Calculated properties

yttrium aluminum selenide (YAlSe₃) [No. 161]
functional: MACE-MPA-0 (machine-learned potential)
unit-cell volume (hexagonal axes, Z = 6): 744.8 Å³
volume per atom: 24.83 Å³

PbZnVO₅H [No. 19]
functional: r2SCAN+rVV10
unit cell volume (36 atoms): 425.5 Å³

spinel Fe₂MnO₄ [No. 227]
functional: SevenNet-0 (machine-learned potential)
remark: not the ground state
cell volume V (Z = 8): 651.5 Å³

ordered Sn₁.₅Si₁.₅C₂ [No. 44]
functional: r2SCAN
unit cell volume (20 atoms): 320.2 Å³

Sr11O8 [R-3m]
functional: r2SCAN+rVV10
volume of the unit cell (hexagonal axes, 57 atoms): 1222 Å³

magnesium zinc sulfide (MgZn₂S₃) [No. 119]
functional: PBEsol
volume of the unit cell: 243.4 Å³
number of formula units Z: 2

tin telluride (SnTe₃) [No. 4]
functional: r2SCAN
unit cell volume: 798.7 Å³
number of formula units Z: 6
volume per atom: 33.28 Å³

chromium bromide (CrBr₂) [No. 12]
functional: rVV10
cell volume V (6 atoms): 160.8 Å³